First-principles data

AlCo₄Mn₃ [I4/mmm]
functional: DFT (r2SCAN)
mean Mn on-site force constant: 205 N/m
mean Co on-site force constant: 185 N/m
mean Al on-site force constant: 169 N/m

Ga4AlP4As [Imm2], +0.8% biaxial strain in the (010) plane
functional: MACE-MPA-0 (machine-learned potential)
volume: 22 Å³/atom

Ni₂NbS₃ [P2₁/m]
functional: r2SCAN+rVV10
interband imaginary permittivity ε″ at 0.5 eV: 21
interband imaginary permittivity ε″ at 0.75 eV: 10
interband imaginary permittivity ε″ at 1 eV: 11
interband imaginary permittivity ε″ at 1.25 eV: 8.0
interband imaginary permittivity ε″ at 1.5 eV: 9.0
interband imaginary permittivity ε″ at 2 eV: 12

ordered Ta₀.₅Nb₀.₅W₀.₅Mo₀.₅ [P4/nmm]
functional: DFT (r2SCAN)
near-Fermi-level density of states (DOS, window half-width ≈ 0.4 eV): 0.705 states/eV per atom
ΔE relative to the F4̄3m configuration: -3.090 meV per atom